Simulation summary

r²SCAN gives the 119Sn Mössbauer spectrum of Pd2AlSn intermetallic (P4/mmm) an isomer shift at Sn nuclei (CaSnO3 or SnO2 standard) of 2.08 mm/s, a quadrupole splitting (QS) at the Sn site of 0.49 mm/s, a V_zz(Sn) of -5.92 ×10²¹ V/m² and a quadrupole asymmetry parameter for tin of 0.00.
r²SCAN gives Ta6NbRh intermetallic (Amm2) a formation energy from the elements of -0.19 eV per atom.
r²SCAN gives ScMgGa2 (Cmcm) a 450 nm reflectance of 56 %, a 550 nm reflectance of 54 %, a 633 nm reflectance of 55 % and a 650 nm reflectance of 55 %.
r²SCAN gives Cs2NiPu3O12 (cesium nickel plutonium oxide) (R-3m) a total magnetic moment per atom of 0.33 μ_B/atom.
r²SCAN predicts that CuMnVS4 (copper manganese vanadium sulfide) (Imma) has an ω_max of 392 1/cm, a ⟨ω_ph⟩ of 225 1/cm, a T_D derived from the average phonon frequency of 432 K, a largest gap in the phonon spectrum of 30 1/cm, a vibrational zero-point energy of 41.9 meV/atom and a specific isochoric heat capacity c_v at T = 298 K of 0.526 J g⁻¹ K⁻¹.
rVV10 predicts that ZrSnSSe3 (P3m1) (at 1 GPa) has a min. optical phonon freq. at Γ (imag. as negative) of 26.44 1/cm.
r²SCAN gives tetragonal ZrH2 a Zr 4d orbital occupancy per atom of 3.2, a zirconium 4d band centre (filled states only, Fermi level at zero) of -3.29 eV, a H 1s orbital occupancy per atom of 1.1 and a hydrogen 1s band centre (filled states only, Fermi level at zero) of -6.33 eV.
r²SCAN gives Y6MgS8 (Fm-3m) a Re(ε) at 633 nm of -1.8 and an ε_2 at 633 nm of 2.1.